Calculated properties

According to r2SCAN+rVV10, RbHoSe2 (R-3m) (at 300 K) has a lattice thermal conductivity of 3.4 W/(m K), an isotopically pure lattice thermal conductivity of 3.5 W/(m K), a lattice thermal conductivity in 100 nm grains of 2.6 W/(m K), a lattice thermal diffusivity of 2.5 mm²/s, an isochoric heat capacity of 1.36 MJ/(m³ K) and a heat capacity weighted anharmonic linewidth percent of frequency of 1.2.